First-principles data

When the C14 Re2Nd(10-11) surface (terminated by half a layer of Re, with NdRe beneath) is calculated with r2SCAN, the half the trace of the surface stress tensor (tensile positive) is 2.3 N/m.
When the (-221) surface of fibrous red P in P-1 (ending in P (out of 6 P) over 3 P (out of 7 P), 4 P, 4 P (out of 7 P), 5 P (out of 6 P) and 8 P) is calculated with r2SCAN+rVV10, the half the trace of the surface stress tensor (tensile positive) is 0.0 N/m.